Simulation summary

r²SCAN predicts that Mn₅B₃ [#140] has a total magnetic moment per formula unit of 8.61 μB. r2SCAN+rVV10 predicts that Ag₂Te₃ [#15] has a total magnetic moment per formula unit of 0.00 μB. r2SCAN+rVV10 predicts that FeNbS4 [P-6m2] (remark: another spin order may be lower) has a total magnetic moment per formula unit of 1.58 μB. PBEsol predicts that K₃Cu₂Au₁₁ [#11] has a total magnetic moment per formula unit of 0.00 μB. r2SCAN+rVV10 predicts that Rb₂UAs₂S₆ [#12] has a total magnetic moment per formula unit of 0.00 μB. r2SCAN+rVV10 gives LaIr₃B₂ [#191] a total magnetic moment per formula unit of 0.00 μB. PBEsol predicts that Gd₃Ag₂Al [#123] (remark: another spin order may be lower) has a total magnetic moment per formula unit of 21.58 μB. r2SCAN50 predicts that MoAsF6 [R-3] (remark: another spin order may be lower) has a total magnetic moment per formula unit of 3.00 μB. r²SCAN predicts that CoBO₃ [#167] has a total magnetic moment per formula unit of 0.00 μB. r²SCAN predicts that Sc₂CoGe₂ [#12] has a total magnetic moment per formula unit of 0.00 μB. HSE06 gives Sc4CoCu3 [P4/mmm] a total magnetic moment per formula unit of 0.79 μB. PBE+D3 predicts that niobium dioxychloride (NbO₂Cl) [#62] has a total magnetic moment per formula unit of 0.00 μB. r2SCAN+rVV10 gives Tl₃SiTe₃ [#2] a total magnetic moment per formula unit of 0.00 μB. PBEsol+SOC gives AgMnSe2 [I-42d] (remark: not the ground state) a total magnetic moment per formula unit of 0.00 μB. r2SCAN+U predicts that Sr₃CoIrO₆ [#15] has a total magnetic moment per formula unit of 4.00 μB. r2SCAN+rVV10 predicts that In4Sb3P [I-42m] has a total magnetic moment per formula unit of 0.00 μB.